First-principles data

DSH run on palmierite-type Ba3Nb2O8 in R-3m, -1% biaxial strain in the (10-10) plane finished: theoretical band gap = 7.61 eV
r²SCAN0 run on SrRbSbCl6 in P312, no. 149 finished: volume = 35.5 Å³/atom
HSE06+BSE run on tribarium tungstate in Fm-3m, no. 225, under an applied pressure of 10 GPa finished: binding energy of the lowest direct exciton = 0.710 eV, energy of the lowest bright exciton = 3.511 eV, refractive index at 589 nm with excitons = 2.160
HSE run on melilite-type FeBa2Ge2O7 finished: sizes of the largest moments within atomic spheres (Fe) = 3.36 μB
r²SCAN+rVV10 run on C3H4N4 in P21/c finished: energy above hull = 246 meV/atom, cohesive energy = 4.66 eV/atom, density = 1.59 g/cm³
r²SCAN+rVV10 run on P63/mmc Mg(0001) on P4/nmm AgLaOS(001) finished: shortest distance across = 2.43 Å
r²SCAN+U run on VFeMgO4 in P4_1, no. 76 finished: effective density of valence states at 300 K = 1.9e+20 per cm³, distance to the next valence band of its spin = 0.00 eV, distance to the valence top of the other spin = 1.39 eV
DD-RSH-CAM run on LaAlO3 in Cmcm, interstitial Al finished: transition level above valence band (+3/+1) = 5.70 eV, transition level below conduction band (+3/+1) = 2.09 eV
EAM (force field) run on Al6CuTi in P4/mmm, no. 123 finished: lowest optical phonon at the zone centre (negative if imaginary) = 112.0 cm⁻¹
r²SCAN run on Cr2AlAg2S6 in C2/m, no. 12 (remark: without LO-TO splitting) finished: top optical phonon = 414 cm-1
r²SCAN+rVV10 run on C14H6Cl2CuN2O8 in P-1, no. 2 finished: hole mass (along a) = 1.5 m_e
GGA-PBEsol run on GaSrSi in P-6m2, no. 187, Ge_Ga, 1 out of 8 finished: substitution energy = 0.30 eV